{"compound": "tetragonal SrMgGa₂Al", "space_group": "I4̄m2", "method": "r²SCAN", "V_zz(Sr) [×10²¹ V/m²]": 2.50, "quadrupole asymmetry parameter for strontium": 0.00, "magnitude of the Sr quadrupole coupling constant [MHz]": 18.4, "highest Sr NQR frequency [MHz]": 3.07, "V_zz(Mg) [×10²¹ V/m²]": -1.07, "quadrupole asymmetry parameter for magnesium": 0.00}
{"compound": "tetragonal CaLaMg₂", "space_group": "P4/mmm", "method": "r²SCAN", "spectral reflectance R(λ) at 450 nm [%]": 58, "spectral reflectance R(λ) at 550 nm [%]": 55, "spectral reflectance R(λ) at 633 nm [%]": 62, "spectral reflectance R(λ) at 650 nm [%]": 62}